We ran r2SCAN on PbFCl-type NdOCl (remark: 4f levels left out) and found that its E_above_hull is 0.0 meV per atom and its mass per unit volume is 5.82 g/cm^3.
We ran r2SCAN+U on Cs2Cu3NiF10 (P-1, no. 2) and found that its CBM effective mass is 5.90 m0.
When LiMg7Fe6Te14 (P-3, no. 147) is calculated with r2SCAN, the mass per unit volume is 5.56 g/cm^3, the energy relative to competing phases is 159 meV per atom, the cohesive energy (E_coh) is 3.11 eV atom⁻¹ and the density of states at the Fermi energy is 0.39 per eV per atom.
When C13H17NOS (P-1, no. 2) is calculated with r2SCAN+rVV10, the density of states effective mass for electrons is 5.4 m0, the effective DOS Nc (T = 300 K) is 3.1e+20 per cm³, the gap to the next-higher conduction band is 0.00 eV, the effective mass of holes is 8.3 m0, the hole density-of-states effective mass is 6.2 m0 and the NV (300 K) is 3.8e+20 per cm³.
We ran r2SCAN on Y5Co2Ir (I4/mcm, no. 140) and found that its zz component of the Co electric-field-gradient tensor in its principal axis system is 5.72 ×10²¹ V/m², its Co quadrupolar coupling constant CQ (absolute value) is 58.1 MHz and its highest pure quadrupole resonance frequency of cobalt is 12.4 MHz.
Experiment gives unstrained MoO3 (Pnma) a refractive index of 2.3. When MoO3-II (+3% [100] uniaxial strain) is calculated with HSE06+BSE, the binding energy E_bind of the lowest momentum-direct exciton is 1.509 eV, the lowest dipole-allowed exciton energy is 3.872 eV and the refractive index at λ = 589 nm from the Bethe–Salpeter equation is 2.398.
When Ba2CaAl2As4 (C2/m, no. 12) (T/K = 300) is calculated with r2SCAN+rVV10, the κph ∥ a is 2.0 W m⁻¹ K⁻¹, the lattice thermal conductivity along the b axis is 4.3 W m⁻¹ K⁻¹ and the phonon thermal conductivity parallel to c is 2.0 W m⁻¹ K⁻¹.
We ran r2SCAN+U on BaVF4 (Cmcm, no. 63) and found that its modulus of elasticity in shear is 21.7 GPa, its E is 56.9 GPa, its lateral contraction ratio ν is 0.31, its mass per unit volume is 4.81 g/cm^3, its bulk modulus is 43.3 GPa and its AU is 2.6.
When hole-type charge carriers in ZnCN2 (R-3m, no. 166) is calculated with HSE06 + SOC, the Seebeck coefficient S at T = 900 K and doping concentration 1e+18 cm⁻³ is 822 μV/K, the Seebeck coefficient S at T = 900 K and doping concentration 1e+19 cm⁻³ is 624 μV/K, the Seebeck coefficient S at T = 900 K and doping concentration 1e+20 cm⁻³ is 425 μV/K and the Seebeck coefficient S at T = 900 K and doping concentration 1e+21 cm⁻³ is 227 μV/K.
When the (010) surface of KNa2P (Pmmn) (16.0 Å film) is calculated with HSE06, the avg. NN distance rNN is 3.027 Å, the film thickness t from the outermost nuclear positions is 15.63 Å and the shortest interatomic distance d_min is 2.879 Å.
When Be3HgZn3Se7 (R3m) is calculated with r2SCAN, the calculated minimum direct band gap is 1.249 eV.
When a Tb2O2Te(103)/SiGe(110) stack is calculated with r2SCAN+rVV10 with HSE06 band edges (remark: 4f levels left out), the hole barrier from Tb2O2Te into SiGe is -1.01 eV and the electron barrier from SiGe into Tb2O2Te is -0.25 eV.
When Mg3Cd3S4Se2 (P4mm) is calculated with PBEsol, the directionally averaged hole effective mass (harmonic mean) is 0.563 m0, the Voigt–Reuss–Hill shear modulus is 41.84 GPa, the Young's modulus (Voigt–Reuss–Hill average) is 106.1 GPa, the single-crystal elastic constant C11 is 131.1 GPa and the single-crystal elastic constant C12 is 50.55 GPa.
We ran TM on WRu2Cu (Cmcm) and found that its density of electronic states g(E) within roughly 0.2 eV on either side of the Fermi level is 0.741 states/eV per atom.
We ran r2SCAN on Li2MgGeCl6 (R3) and found that its energy offset between the first and second valence bands is 0.99 eV.
When RbNaCu2F6 (Pmmm, no. 47) is calculated with r2SCAN+U, the zz component of the Rb electric-field-gradient tensor in its principal axis system is -1.50 ×10²¹ V/m², the asymmetry parameter of the electric field gradient at Rb is 0.82, the Rb quadrupolar coupling constant CQ (absolute value) is 4.84 MHz, the highest pure quadrupole resonance frequency of rubidium is 2.68 MHz, the zz component of the Na electric-field-gradient tensor in its principal axis system is 0.74 ×10²¹ V/m² and the asymmetry parameter of the electric field gradient at Na is 0.65.
When n-type conduction in fergusonite NdNbO4 is calculated with r2SCAN + SOC, the maximum PF/τ at room temperature is 16 ×10¹⁰ W/(m K² s), the maximum PF/τ at 600 K is 36 ×10¹⁰ W/(m K² s) and the maximum PF/τ at 900 K is 45 ×10¹⁰ W/(m K² s).
When an Al(110)/AlGa3N4(010) [wurtzite (11-20)] stack is calculated with r2SCAN+rVV10, the shortest nearest-neighbour distance across the interface is 1.87 Å and the interface dipole is -0.0604 eV.
We ran r2SCAN on PdSi2P3 (Imm2, no. 44) (using the NiSi2P3 cell parameters) and found that its avg. NN distance rNN is 2.210 Å and its mean bond length between the Pd site and its 4 nearest neighbours is 2.289 Å.
When Sr2Bi2O2S3 (C2/m, no. 12) is calculated with r2SCAN + SOC, the intrinsic S at 900 K is 134 μV/K.
When IrSbP (P21, no. 4) is calculated with r2SCAN+rVV10, the mass per unit volume is 10.33 g/cm^3 and the cohesive energy (E_coh) is 5.17 eV atom⁻¹.
We ran r2SCAN with HSE06 band edges on the In_{Ag} defect in tetragonal AgInS2 (defect formation energy minimized over growth conditions) (remark: further charges may be stable) and found that its defect formation energy of the +2 charge state for EF at the valence band edge is -1.13 eV.
When Co2Si(P2O7)2 (C2/c) is calculated with r2SCAN+U, the E_f is -2.4 eV atom⁻¹.
When the YO (02-21) surface (R-3m, no. 166) is calculated with r2SCAN, the specific surface energy is 1.1 J m⁻².
When C7H15B10CoS2 (P-1, no. 2) is calculated with r2SCAN+rVV10, the mh* at 7° from [11−1] is 30 m0.
We ran r2SCAN on Sc3AuGa5 (P-62m, no. 189) and found that its E_f is -0.7 eV atom⁻¹.
When InPuVCl6 (P-31c, no. 163) is calculated with r2SCAN+U+rVV10 shifted to the HSE06 gap, the calculated absorption onset relative to the band gap is 0.09 eV, the direct absorption onset at α = 10 μm⁻¹ is 2.90 eV, the α at 589 nm (direct transitions only) is 0.00 per μm and the η_max of an ideal 0.5 μm thick solar cell (direct transitions only) is 6.8 %.
When Ti6GaSb (Amm2, no. 38) is calculated with r2SCAN, the slope of ln(magnetic moment) vs. ln(volume) is 6.10 and the bulk modulus is 117 GPa.
When MgZn4Se3Te2 (Cm, no. 8) (+2% isotropic strain within the (001) plane) is calculated with PBEsol (remark: without LO-TO splitting), the ω_max(Γ) is 282 cm⁻¹.
We ran r2SCAN on PdAu14Ga (Amm2, no. 38) and found that its number of electrons in occupied 4d states per Pd atom is 9.4, its occupied Pd 4d band center relative to the Fermi level is -2.48 eV, its number of electrons in occupied 5d states per Au atom is 9.7, its occupied Au 5d band center relative to the Fermi level is -4.42 eV, its number of electrons in occupied 4s states per Ga atom is 1.5 and its occupied Ga 4s band center relative to the Fermi level is -6.42 eV.
We ran r2SCAN on Ca3AgAu6Ge4 (Imm2, no. 44) and found that its worst-axis resistivity scaling figure of merit ρ0 × λ is 39.1 ×10⁻¹⁶ Ω m².
When Ba3PdSn2O9 (P-3m1, no. 164) is calculated with r2SCAN, the wavenumber of the most intense infrared band is 609 cm⁻¹, the IR intensity of the most intense mode is 4039 km/mol, the total IR intensity is 15260 km/mol and the wavenumber of the highest-lying longitudinal polar phonon is 758 cm⁻¹.